Mn in dilute solid solution in tetragonal Sn2Ni4Sr (I4/mcm, no. 140) was studied in DFT-r2SCAN (remark: it replaces Ni), where its enthalpy of solution at saturation equals 0.82 eV, its ΔV equals 6.8 Å³ per solute atom and its impurity moment μ_imp equals 3.6 μ_B. Within DFT-r2SCAN, Mg in dilute solid solution in L10 PtMn (remark: it replaces Mn) is found to have an enthalpy of solution at saturation of 0.16 eV and a ΔV of 1.5 Å³ per solute atom. Se in dilute solid solution in tetragonal Zn2EuGe2 (P4/nmm, no. 129) was studied in DFT-r2SCAN (remark: it replaces Ge), where its enthalpy of solution at saturation equals 1.98 eV and its ΔV equals 10.9 Å³ per solute atom. Zn in dilute solid solution in ThSi2-type YSi2 was studied in DFT-r2SCAN (remark: it replaces Si), where its enthalpy of solution at saturation equals -0.36 eV, its ΔV equals -1.1 Å³ per solute atom and its strongest solute–vacancy binding energy among neighboring sites equals -0.08 eV. Hf in dilute solid solution in tetragonal V5Si3 (I4/mcm, no. 140) was studied in DFT-r2SCAN (remark: it replaces V), where its enthalpy of solution at saturation equals 1.10 eV and its ΔV equals 8.8 Å³ per solute atom. A dilute substitutional Nb impurity at the Al site (NbAl) in hexagonal AlB2 (P6/mmm, no. 191) was studied in DFT-r2SCAN, where its enthalpy of solution at saturation equals 0.67 eV and its ΔV equals 2.0 Å³ per solute atom. Pd in dilute solid solution in χ-Co3W was studied in DFT-r2SCAN (remark: it replaces Co), where its enthalpy of solution at saturation equals 0.40 eV and its ΔV equals 5.3 Å³ per solute atom. Within DFT-r2SCAN, S in dilute solid solution in AlFe2B2 MAB phase (remark: it replaces Al) is found to have an enthalpy of solution at saturation of 4.81 eV and a ΔV of 4.2 Å³ per solute atom. Within DFT-r2SCAN, P in dilute solid solution in hexagonal Ga2CoZr6 (P-62m, no. 189) (remark: it replaces Co) is found to have an enthalpy of solution at saturation of 0.40 eV and a ΔV of 1.8 Å³ per solute atom. A dilute substitutional C impurity at the N site (CN) in δ-NbN was studied in DFT-r2SCAN, where its enthalpy of solution at saturation equals -0.32 eV and its ΔV equals 1.3 Å³ per solute atom. Si in dilute solid solution in orthorhombic AuMg2Ca (Cmcm, no. 63) was studied in DFT-r2SCAN (remark: it replaces Au), where its enthalpy of solution at saturation equals 0.39 eV and its ΔV equals -5.0 Å³ per solute atom. Within DFT-r2SCAN, a dilute substitutional O impurity at the C site (OC) in antiperovskite SnSc3C is found to have an enthalpy of solution at saturation of 0.23 eV, a ΔV of -5.6 Å³ per solute atom and a strongest solute–vacancy binding energy among neighboring sites of 1.08 eV. Within DFT-r2SCAN, a dilute substitutional Ti impurity at the Hf site (TiHf) in rock-salt HfN (Fm-3m, no. 225) is found to have an enthalpy of solution at saturation of 0.08 eV and a ΔV of -3.2 Å³ per solute atom. Within DFT-r2SCAN, Se in dilute solid solution in CsCl-type AuSc (remark: it replaces Au) is found to have an enthalpy of solution at saturation of 1.07 eV and a ΔV of 0.0 Å³ per solute atom. Te in dilute solid solution in wurtzite-stannite SnHgAg2Se4 was studied in r2SCAN+rVV10 (remark: it replaces Se), where its enthalpy of solution at saturation equals 0.14 eV and its ΔV equals 9.3 Å³ per solute atom. Within DFT-r2SCAN, Al in dilute solid solution in cubic ErP (Fm-3m, no. 225) (remark: it replaces Er) is found to have an enthalpy of solution at saturation of 1.83 eV and a ΔV of -9.7 Å³ per solute atom.